According to r2SCAN, Ti2Ru3Ga in P-3m1 (remark: metallic, and in good metals electrons carry most of the heat) has a K/G of 2.25, a longitudinal sound velocity of 6.31 km s⁻¹, a shear-wave speed cs of 3.33 km s⁻¹, an average elastic wave velocity vm of 3.72 km s⁻¹, a Debye temp. of 459 K and a minimum phonon thermal conductivity of 1.2 W/(m·K). According to r²SCAN+rVV10, YAgSe2 in P3m1 has a K/G of 5.41, a longitudinal sound velocity of 3.64 km s⁻¹, a shear-wave speed cs of 1.40 km s⁻¹, an average elastic wave velocity vm of 1.59 km s⁻¹, a Debye temp. of 160 K and a minimum phonon thermal conductivity of 0.41 W/(m·K). At the r2SCAN level, KSrPO4 in Pnma shows a K/G of 2.09, a longitudinal sound velocity of 5.52 km s⁻¹, a shear-wave speed cs of 2.98 km s⁻¹, an average elastic wave velocity vm of 3.33 km s⁻¹, a Debye temp. of 411 K and a minimum phonon thermal conductivity of 1.1 W/(m·K). At the r2SCAN level, Ti3Nb3Sn2 in R32 (remark: metallic, and in good metals electrons carry most of the heat) shows a K/G of 3.79, a longitudinal sound velocity of 5.08 km s⁻¹, a shear-wave speed cs of 2.24 km s⁻¹, an average elastic wave velocity vm of 2.53 km s⁻¹, a Debye temp. of 286 K and a minimum phonon thermal conductivity of 0.77 W/(m·K).